We ran DFT-r2SCAN on rock salt InP (Fm-3m, No. 225) and found that its cell volume V (8 atoms) is 165.9 Å³ and its volume per atom is 20.74 Å³. When FeGa2Se4 (P-42m, No. 111) is calculated with DFT-r2SCAN, the cell volume V is 169.7 Å³ and the number of atoms in the cell is 7.